Computed values

Task: estimate the r²SCAN+rVV10 result for hexagonal GST-225 (Ge2Sb2Te5) (space group P-3m1).
Answer: specific heat c at T = 300 K 0.219 kJ/(kg K) and molar electronic heat capacity Ce 0.9 J/(mol K)

Task: estimate the r²SCAN result for Zn7Ga (space group I4/mmm).
Answer: E above hull 47 meV per atom, atomization energy per atom 1.60 eV per atom, density of states at the Fermi energy 0.28 per eV per atom, bare linear specific-heat coefficient γb 5.28 mJ/(mol K²) and D_calc 7.45 g cm⁻³

Task: estimate the PBEsol+DMFT result for Ni3In2Se2 shandite (pressurized to 4 GPa).
Answer: Sommerfeld coefficient γ 9.975 mJ/(mol K²)

Q: What does LDA give for cubic perovskite BaNbO3 (space group Pm-3m) (pressurized to 15 GPa)?
A: The wavenumber of the lowest-lying optical phonon at the Brillouin zone centre (negative if imaginary) is 151.6 cm⁻¹, the αV/3 (300 K) is 3.688 ×10⁻⁶ K⁻¹, the Grüneisen coefficient at a temperature of 300 K is 1.143, the Cp at 300 K is 98.05 J/(mol K) and the standard entropy at 298.15 K is 102.35 J/(mol K).

Task: estimate the PBEsol+DMFT result for ZnNi3 (space group I4/mmm).
Answer: Sommerfeld coefficient γ 28.028 mJ/(mol K²)

Task: estimate the r²SCAN result for Ca2CuSn2 (space group C2/m).
Answer: E above hull 3 meV per atom, atomization energy per atom 3.51 eV per atom, density of states at the Fermi energy 0.31 per eV per atom, bare linear specific-heat coefficient γb 3.65 mJ/(mol K²), D_calc 5.00 g cm⁻³ and spin-orbit-corrected formation energy per atom -0.599 eV per atom

Task: estimate the GGA-PBEsol result for RhSi2 (space group Fm-3m).
Answer: αV/3 (300 K) 7.347 ×10⁻⁶ K⁻¹, Grüneisen coefficient at a temperature of 300 K 1.573, Cp at 300 K 67.62 J/(mol K) and standard entropy at 298.15 K 77.88 J/(mol K)

Task: estimate the r²SCAN result for Ni2CuZn5 (space group I4/mmm).
Answer: E above hull 35 meV per atom, atomization energy per atom 2.73 eV per atom, density of states at the Fermi energy 0.39 per eV per atom, bare linear specific-heat coefficient γb 7.36 mJ/(mol K²) and D_calc 8.58 g cm⁻³